Computed values

Within HSE03, Zn5Ge (C2/m) is found to have a cell volume of 192.6 Å³ and a number of atoms in the cell of 12.
Within r2SCAN+rVV10, chalcopyrite CuAlSe₂ (I4̄2d) is found to have a cell volume (16 atoms) of 341.8 Å³ and a volume per atom of 21.36 Å³.
FeInO3 (R32) was studied in MACE-MPA-0 (machine-learned potential), where its cell volume (hexagonal axes) equals 358.2 Å³ and its number of formula units Z equals 6.
Within DFT-PBEsol, Ta₃Co (P4/mmm) is found to have a cell volume of 63.03 Å³, a number of formula units Z of 1 and a volume per atom of 15.76 Å³.
Ba₂GeS₄ (Ama2) was studied in r2SCAN-L, where its cell volume equals 808.6 Å³, its number of atoms in the cell equals 28 and its volume per atom equals 28.88 Å³.
Within PET-OMat-S (machine-learned potential), AlGa₄NPAs₃ (Cm) is found to have a cell volume of 404.8 Å³, a number of atoms in the cell of 20 and a volume per atom of 20.24 Å³.
Within DFT-PBEsol, Sc₆In₃PN₂ (C2/m) is found to have a cell volume of 435.6 Å³, a number of formula units Z of 2 and a volume per atom of 18.15 Å³.
Within hybrid DFT (HSE06), Mn₂FeSi (F4̄3m) (remark: not the ground state; doubtful) is found to have a cell volume of 225.8 Å³ and a number of formula units Z of 4.
Na₃AgO (Pm3̄m) was studied in hybrid DFT (HSE06), where its cell volume (Z = 1) equals 99.40 Å³.
Within DFT-PBEsol, Ba₂LaAcO₄Cl₂ (Amm2) is found to have a cell volume of 455.8 Å³ and a number of formula units Z of 2.
BaCd (Pm3̄m) was studied in DFT (r2SCAN), where its cell volume (Z = 1) equals 76.14 Å³ and its volume per atom equals 38.07 Å³.
La₂CuSi (Fm3̄m) was studied in MS0, where its cell volume (Z = 4) equals 394.9 Å³.